{"formula": "ScVN2", "sg": "Fd-3m", "xc": "PBEsol", "remark": "the magnetic order is undecided", "net magnetic moment [μB per formula unit]": 0.00}
{"formula": "MnFe4Si3", "sg": "Amm2", "xc": "r2SCAN", "net moment per formula unit [μB]": 10.5}
{"formula": "V8B", "sg": "Cmcm", "xc": "r2SCAN", "magnetic moment per formula unit [μB]": 0.00}
{"formula": "YVGe", "sg": "P4/nmm", "xc": "HSEsol", "total spin moment per formula unit [μB]": 0.56}
{"formula": "Co2Pd5Pt", "sg": "I4/mmm", "xc": "r²SCAN+rVV10", "remark": "another spin order may be lower", "total spin moment [μB per formula unit]": 6.55}
{"formula": "Rh2Ir3Si3", "sg": "Pbam", "xc": "PBE", "net magnetic moment per formula unit [μB]": 0.00}
{"formula": "Lu7Pt2S2", "sg": "Imm2", "xc": "PBE", "total magnetic moment [μB/formula unit]": 0.00}
{"formula": "B2 MnZn", "sg": "Pm-3m", "xc": "v2-sregTM", "remark": "other calculations of this phase find no net moment", "magnetic moment [μB/formula unit]": 3.44}
{"formula": "CsZr2Ti4GaSi9Te2", "sg": "P-4m2", "xc": "r²SCAN+rVV10", "total magnetic moment per formula unit [μB]": 0.00}
{"formula": "MnFeCr4S8", "sg": "F-43m", "xc": "r2SCAN", "remark": "not the ground state", "magnetic moment [μB per formula unit]": 20.99}
{"formula": "Cs3CuF5", "sg": "C2/c", "xc": "r2SCAN", "net moment [μB/formula unit]": 0.00}
{"formula": "GaNbO4", "sg": "Pnc2", "xc": "r2SCAN", "net moment [μB/formula unit]": 0.00}
{"formula": "Hf4VS6Se4", "sg": "P3m1", "xc": "r²SCAN+D3(BJ)", "remark": "another spin order may be lower", "magnetic moment [μB/formula unit]": 1.02}
{"formula": "matlockite-type BaBrF", "sg": "P4/nmm", "xc": "PBE0", "total spin moment [μB per formula unit]": 0.00}
{"formula": "Co4Hf3Ga", "sg": "Im-3m", "xc": "r2SCAN", "remark": "another spin order may be lower", "net moment [μB per formula unit]": 3.06}
{"formula": "CrTa2S6", "sg": "C2/m", "xc": "r²SCAN+rVV10", "magnetic moment [μB/formula unit]": 2.53}